At the DFT-r2SCAN level, Pb$_{2}$Sn$_{4}$S$_{4}$TeSe in Cm, monoclinic (1/1 SL) shows an electron effective mass m* of 0.33 m0.